r2SCAN gives PbRhSc (space group No. 62) a unit-cell volume of 244.3 Å³ and a number of atoms in the cell of 12.

PET-OMAD-S (machine-learned potential) gives BaSrPb4Te6 (space group C2/m) a unit-cell volume of 851.4 Å³, a number of atoms in the cell of 24 and a volume per atom of 35.47 Å³.

PBEsol predicts that CuCPS (space group Pm) has a unit-cell volume (8 atoms) of 139.6 Å³ and a volume per atom of 17.45 Å³.

PBE gives K3CsCl4 (space group No. 229) a unit-cell volume of 495.7 Å³, a number of formula units Z of 2 and a volume per atom of 30.98 Å³.

PBE+D3(BJ) predicts that Sc2Sb2SeTe5 (space group No. 8) has a unit-cell volume (20 atoms) of 556.8 Å³.

r²SCAN+rVV10 predicts that NbBiSb2Te6 (space group No. 157) has a unit-cell volume of 938.7 Å³ and a number of atoms in the cell of 30.

r2SCAN gives Y2CN2O2 (space group No. 164) a unit-cell volume (7 atoms) of 97.42 Å³.

PBEsol predicts that MgZn4SSe4 (space group R3m) has a unit-cell volume (hexagonal axes) of 673.1 Å³, a number of formula units Z of 3 and a volume per atom of 22.44 Å³.

r²SCAN+U+rVV10 gives VKRb2Cl6 (space group No. 12) a unit-cell volume (20 atoms) of 577.2 Å³.

MS2 gives α-Zn2BaAs2 a unit-cell volume (Z = 4) of 451.4 Å³.

r²SCAN+rVV10 predicts that VMo3S8 (space group No. 25) has a unit-cell volume (12 atoms) of 213.5 Å³.

PBE gives Hg3Ta (space group No. 221) a unit-cell volume of 81.46 Å³, a number of formula units Z of 1 and a volume per atom of 20.36 Å³.

PBEsol predicts that Ag2BaGeSe4 (space group No. 23) has a unit-cell volume of 413.7 Å³ and a number of formula units Z of 2.

r²SCAN+rVV10 gives ScSeI (space group No. 59) a unit-cell volume of 184.7 Å³, a number of formula units Z of 2 and a volume per atom of 30.79 Å³.

r2SCAN gives U2Mn (space group P6/mmm) (remark: doubtful) a unit-cell volume (Z = 1) of 51.86 Å³.

r²SCAN+SOC gives Al4Pd3Ir (space group No. 123) a unit-cell volume (Z = 1) of 112.0 Å³.

PBEsol gives Co3Ta2Si (space group No. 194) a unit-cell volume of 148.6 Å³ and a number of formula units Z of 2.

r2SCAN gives IrTiO4 (space group No. 31) a unit-cell volume (Z = 2) of 126.8 Å³.

PET-OMat-S (machine-learned potential) predicts that Ti4HfN5 (space group No. 87) has a unit-cell volume (20 atoms) of 201.9 Å³.

PBEsol predicts that MnMo2Ti (space group No. 216) has a unit-cell volume of 224.1 Å³ and a number of formula units Z of 4.

PBEsol gives rhombohedral barium titanate a unit-cell volume (hexagonal axes) of 190.4 Å³ and a number of formula units Z of 3.

PBEsol gives Sn2Cd2PbTe5 (space group No. 8) a unit-cell volume (Z = 2) of 596.7 Å³ and a volume per atom of 29.84 Å³.

r2SCAN gives Hg2SnGeP4 (space group I-4) a unit-cell volume of 382.4 Å³ and a number of formula units Z of 2.

r2SCAN gives AgIn3As2Se2 (space group P-4m2) a unit-cell volume (8 atoms) of 225.9 Å³.